Task: estimate the r²SCAN result for K2MoI4O14 [C2/c].
Answer: K-site Vzz 1.75 ×10²¹ V/m², potassium electric field gradient (EFG) asymmetry parameter 0.76, magnitude of CQ(K) 2.55 MHz, highest zero-field quadrupole resonance frequency of the K nuclei 1.40 MHz, Mo-site Vzz 6.26 ×10²¹ V/m² and molybdenum electric field gradient (EFG) asymmetry parameter 0.62

Q: What does HSE give for Mg on the La site in La2TiO5 [Pnma] (Wyck. 4c, x/a = 0.1, y/b = 0.25, z/c = 0.22) (remark: further charges may be stable)?
A: The charge-state transition level (+1/+2) referenced to the VBM is 0.79 eV, the charge-state transition level (+1/+2) under the CBM is 4.33 eV, the charge-state transition level (−1/+1) referenced to the VBM is 1.06 eV and the charge-state transition level (−1/+1) under the CBM is 4.06 eV.

Task: estimate the r²SCAN result for ErPd2Si [Pnma].
Answer: modulus of rigidity (G) 54.8 GPa, Young's modulus of elasticity 146 GPa, Poisson's ratio 0.33, mass density 9.88 g/cm^3, modulus of hydrostatic compression 141 GPa and A^U 0.17

Task: estimate the HISS result for L12 TiPd3 [Pm-3m].
Answer: bulk modulus K 203 GPa

Task: estimate the r²SCAN+rVV10 result for Tl3ScPu3S8 [R-3m].
Answer: formation energy per atom -1.59 eV per atom

Q: What does r²SCAN give for Mo5Ge3 [I4/mcm] ([001] axis strained uniaxially by -0.75%)?
A: The density of states within about 0.4 eV of the Fermi energy is 0.624 states/eV per atom, the total energy per atom referenced to zero strain is 0.806 meV per atom and the σ_uniaxial (tensile > 0) is -2.327 GPa.

Q: What does r²SCAN give for Mg2AgAu5 [Pbam]?
A: The interband ε2 at 3 eV is 7.3 and the interband ε2 at 5 eV is 4.0.

Q: What does GGA-PBEsol give for MgSb4O8 [P-1]?
A: The onset energy of strong light absorption (abs. coeff. 10/μm) is 2.231 eV, the reflectance (589 nm) is 28.56 %, the real refractive index (589 nm) is 3.276, the extinction coefficient k at 589 nm is 0.242, the real refractive index (193 nm) is 1.773 and the extinction coefficient k at 193 nm is 1.440.

Q: What does r²SCAN+rVV10 give for CsAsSe2 [Pbca]?
A: The E_hull is 7 meV per atom, the crystal binding energy relative to isolated atoms is 3.07 eV per atom and the mass density is 4.47 g/cm^3.

Q: What does r²SCAN give for Al8Ta6O27F [P1]?
A: The modulus of rigidity (G) is 108 GPa, the Young's modulus of elasticity is 278 GPa, the Poisson's ratio is 0.28, the mass density is 6.81 g/cm^3, the modulus of hydrostatic compression is 212 GPa and the A^U is 0.15.

Task: estimate the r²SCAN result for Sc2CrNi9 [P4/mmm].
Answer: volume per atom 11.9 Å3/atom

Task: estimate the GGA-PBEsol result for the (100) surface of SrRuIrSi2 [I-4m2] (8.3 Å film).
Answer: WF 4.10 eV

Task: estimate the r²SCAN+rVV10 result for a-C91H9 (3.464 g/cm3) (remark: a learned potential made the glass; the glass is under strong stress).
Answer: P 42.5 GPa

Task: estimate the r²SCAN+rVV10 result for MgInAlSe4 [I-4] (T/K = 600).
Answer: lattice thermal conductivity 2.6 W m⁻¹ K⁻¹, phonon thermal conductivity of the isotopically pure crystal 2.6 W m⁻¹ K⁻¹, lattice thermal conductivity including grain-boundary scattering (100 nm grains) 1.7 W m⁻¹ K⁻¹, phononic thermal diffusivity 1.7 mm²/s, constant-volume heat capacity 1.51 MJ/(m³ K) and heat-capacity-weighted anharmonic linewidth (% of frequency) 2.6

Task: estimate the r²SCAN result for the (0001) face of CrN2 [P63/mmc] (N-terminated, with Cr beneath, from the bulk band edges).
Answer: surface ionization energy 6.99 eV

Task: estimate the r²SCAN+rVV10 result for TlCaBiI6 [P312].
Answer: n(Tl 6s) per atom summed over filled states 2.0, VBM-referenced center of mass of the occupied Tl 6s partial DOS -3.84 eV, n(Tl 6p) per atom summed over filled states 0.9, n(Bi 6s) per atom summed over filled states 2.0, VBM-referenced center of mass of the occupied Bi 6s partial DOS -10.27 eV and n(Bi 6p) per atom summed over filled states 2.3

Q: What does r²SCAN give for WMoRuCo5 [C2] ([010] axis strained uniaxially by -1.6%)?
A: The volume per atom is 11.6 Å3/atom.

Q: What does EV93 give for the (001) surface of MnAu2Ag6 [C2/m] (12.1 Å film)?
A: The magnetization M is 0.49 μ_B/atom.

Task: estimate the r²SCAN and r²SCAN+rVV10 result for SrCa4Se5 [C2/m].
Answer: highest polar LO phonon frequency 260 cm-1

Q: What does r²SCAN+D3(BJ) give for LuFClI [R3m]?
A: The lowest ω_opt(Γ) (< 0 if imaginary) is 81.17 cm-1.

Q: What does r²SCAN give for Hf4NiZn3 [P4/mmm]?
A: The DOS at EF with SOC is 0.51 per eV per atom and the SOC-corrected cohesive energy is 4.39 eV per atom.

Task: estimate the r²SCAN result for Mg5Rh3 [I4/mmm].
Answer: unscreened Drude plasma energy 4.83 eV, lowest plasmon energy 13.97 eV, localised surface plasmon Q factor (−ε1/ε2) for 633 nm light 0.71, opaque-surface solar absorptance α_sol 35 %, luminous transmittance of a 10 nm thick film 35 % and spectral width of the hyperbolic regime 0.00 eV

Task: estimate the r²SCAN result for BaAg2Ge2 [I4/mmm].
Answer: Drude plasma frequency in the a direction 4.6 eV and c-axis plasma frequency 6.1 eV

Task: estimate the r²SCAN result for Ba3MoS6 [P1].
Answer: mass density 4.10 g/cm^3, formation energy ΔEcp relative to the most competing phases 76 meV per atom and crystal binding energy relative to isolated atoms 4.64 eV per atom

Task: estimate the r²SCAN+rVV10 result for C6H13InO3 [P1].
Answer: n(C 2p) per atom summed over filled states 3.0, VBM-referenced center of mass of the occupied C 2p partial DOS -4.49 eV, n(O 2p) per atom summed over filled states 4.5 and VBM-referenced center of mass of the occupied O 2p partial DOS -3.94 eV

Q: What does r²SCAN give for Heusler Pd2TiAl [Fm-3m]?
A: The formation energy per atom is -0.77 eV per atom.

Task: estimate the GGA-PBEsol result for HfZrMn4 [F-43m] (+0.5% uniaxial strain along [110]) (remark: without LO-TO splitting).
Answer: highest-frequency Γ mode without LO–TO splitting 330 cm-1

Q: What does r²SCAN give for ZrMo3B2C2 [Amm2]?
A: The volume per atom is 11.0 Å3/atom.

Q: What does r²SCAN give for Li3Y3PaS8 [R-3m]?
A: The mh (∥ ab) is 26 m0.

Task: estimate the r²SCAN result for TmLuCu2O2Se2 [P4mm].
Answer: n(Cu 3d) per atom summed over filled states 9.8, VBM-referenced center of mass of the occupied Cu 3d partial DOS -2.12 eV, n(O 2p) per atom summed over filled states 4.9, VBM-referenced center of mass of the occupied O 2p partial DOS -4.39 eV, n(Se 4p) per atom summed over filled states 4.9 and VBM-referenced center of mass of the occupied Se 4p partial DOS -3.67 eV

Q: What does PET-MAD-S 1.6 (machine-learned potential) give for MoPtAl2 [P4/mmm] (-3% biaxial strain in the (001) plane, other dimensions held)?
A: The lowest ω_opt(Γ) (< 0 if imaginary) is 138.7 cm-1.

Task: estimate the GGA-PBEsol result for ZrTiAs2Se2 [C2/m].
Answer: formation energy per atom -1.05 eV per atom